Computed values

Ti-Sn compound Ti₃Sn (space group #221) | r²SCAN | unit-cell volume (4 atoms) 71.70 Å³ | volume per atom 17.93 Å³
CaNi₂Sn₂O₇ (calcium nickel tin oxide) (space group #139) | HSE06 (remark: not the ground state) | cell volume (Z = 2) 281.7 Å³ | volume per atom 11.74 Å³
K₂HgO₂ (potassium mercury oxide) (space group #139) | optB86b-vdW | unit cell volume 211.2 Å³ | number of atoms in the cell 10
La2AuCuGe2 (space group P-6m2) | PBEsol | cell volume (Z = 1) 133.7 Å³
Ru-Co-Au compound Ru₄Co₄Au (space group #139) | HSE06 | unit cell volume 222.2 Å³ | number of formula units Z 2
CoNiW₂P₄ (cobalt nickel tungsten phosphide) (space group #164) | LDA | volume of the unit cell (8 atoms) 102.7 Å³
Co-Ir-Ni-Al compound Co₄IrNiAl₂ (space group #65) | MACE-MPA-0 (machine-learned potential) | cell volume (Z = 2) 192.1 Å³
Cu2 Ge1 Hg1 S3 Te1 (space group #8) | PBEsol | cell volume 342.3 Å³ | number of atoms in the cell 16
Zr3Ga5 (space group Pmmm) | HSE12 | unit-cell volume (Z = 1) 143.9 Å³
Sc-Pt-Cu-Zn compound Sc₄Pt₂CuZn (space group #12) | HSE06 | volume of the unit cell 284.6 Å³ | number of formula units Z 2 | volume per atom 17.79 Å³
In2 S2 Sc1 Si1 (space group #15) | r²SCAN | conventional cell volume 528.9 Å³ | number of atoms in the cell 24
monoclinic Ba₂BiSbO₆ | r²SCAN+D4 | cell volume 312.2 Å³ | number of atoms in the cell 20
K₂RaBr₆ (potassium radium bromide) (space group #2) | r²SCAN+rVV10 | conventional cell volume (Z = 1) 311.5 Å³ | volume per atom 34.61 Å³
RbCrF₃ (rubidium chromium fluoride) (space group #152) | r²SCAN+U | unit cell volume (15 atoms) 228.3 Å³
Sc₄TiO₈ (scandium titanium oxide) (space group #12) | MACE-MPA-0 (machine-learned potential) | conventional cell volume (Z = 2) 328.4 Å³ | volume per atom 12.63 Å³
Rb-Mg-Bi compound RbMgBi (space group #129) | OFR2 | volume of the conventional unit cell 207.9 Å³ | number of atoms in the cell 6